AlCrSe3 [Pnma] | DFT-r2SCAN | electron mass (along c): 1.2 m_e | electron mass (along b): 1.7 m_e | electron mass (along a): 2.7 m_e
CaAcReO6 [P312] | DFT-r2SCAN | electron mass (in the ab plane): 2.3 m_e | electron mass (along c): 1.1 m_e
C14H13N3 [P-1, triclinic] | r²SCAN+rVV10 | electron mass (at 25° from b): 3.8 m_e | electron mass (at 16° from [01−1]): 11 m_e | electron mass (at 6° from the normal to the bc plane): 13 m_e
Cr2MgO7 [P21, monoclinic] | DFT-r2SCAN | electron mass (at 6° from [101]): 7.4 m_e | electron mass (along b): 8.7 m_e | electron mass (at 7° from [10−1]): 46 m_e
C12H10Br4Hg2N4 [P-1, triclinic] | r²SCAN+rVV10 | electron mass (at 10° from [110]): 2.4 m_e | electron mass (at 5° from the normal to the ab plane): 5.1 m_e | electron mass (at 32° from the normal to the bc plane): 14 m_e
C16H20N10O8Zn [P-1] | r²SCAN+rVV10 | electron mass (along a): 16 m_e
N2O11Sr2Ti6 [Cm, monoclinic] | DFT-r2SCAN | electron mass (along b): 1.4 m_e | electron mass (at 2° from c): 35 m_e
Ba3CuO6Pt [C2/c, monoclinic] | DFT-r2SCAN | electron mass (at 2° from a): 4.9 m_e
CoRb2S2 [Ibam, orthorhombic] | r²SCAN+rVV10 | electron mass (along c): 4.1 m_e | electron mass (along a): 46 m_e
K2PtSe2 [Immm, orthorhombic] | r²SCAN+rVV10 | electron mass (along a): 0.32 m_e | electron mass (along b): 0.45 m_e | electron mass (along c): 20 m_e
NiO5Ti2 [C2/c, monoclinic] | r²SCAN+U | electron mass (at 11° from c): 1.5 m_e | electron mass (at 11° from the normal to the bc plane): 4.8 m_e | electron mass (along b): 5.2 m_e
K2NpS4Tl [P2/m, monoclinic] | r²SCAN+rVV10 | electron mass (along b): 1.5 m_e
Fr6NiSi2O8 [P-1] | r²SCAN+U | electron mass (at 5° from [1−1−1]): 1.1 m_e | electron mass (at 11° from [1−11]): 1.2 m_e | electron mass (at 14° from [110]): 1.3 m_e
Mg2HgZnS4 [I-42m] | DFT-r2SCAN | electron mass (in the ab plane): 0.22 m_e | electron mass (along c): 0.28 m_e
Lu5Y11O24 [P1] | DFT-r2SCAN | electron mass (at 19° from [110]): 0.54 m_e | electron mass (across that direction): 0.53 m_e
AgBr6ScTl [C2, monoclinic] | r²SCAN+rVV10 | electron mass (at 11° from the normal to the bc plane): 1.9 m_e | electron mass (along b): 7.2 m_e | electron mass (at 11° from c): 8.2 m_e
Am2O9Th3 [I-4m2, tetragonal] | DFT-r2SCAN | electron mass (in the ab plane): 14 m_e
F2Na2O8SiU2 [I41/amd, tetragonal] | DFT-r2SCAN | electron mass (in the ab plane): 25 m_e
Rb3S6UY2 [C2/m, monoclinic] | r²SCAN+rVV10 | electron mass (along a): 0.40 m_e | electron mass (along b): 0.41 m_e | electron mass (normal to the ab plane): 0.67 m_e
FeSe5Zn4 [R3m, rhombohedral] | DFT-r2SCAN | electron mass (in the ab plane): 9.3 m_e
ordered Ge0.3125Si0.6875 [P1, triclinic] | DFT-r2SCAN | electron mass (at 26° from a): 0.28 m_e | electron mass (at 47° from c): 0.28 m_e | electron mass (at 40° from b): 0.29 m_e
AgCl6ScTl [C2, monoclinic] | r²SCAN+rVV10 | electron mass (at 8° from the normal to the bc plane): 5.7 m_e | electron mass (along b): 20 m_e | electron mass (at 8° from c): 27 m_e
NaLi2PbF8 [P2/m] | DFT-r2SCAN | electron mass (along a): 1.4 m_e
Na3BiCl6 [R-3] | r²SCAN+rVV10 | electron mass (in the ab plane): 3.3 m_e | electron mass (along c): 1.1 m_e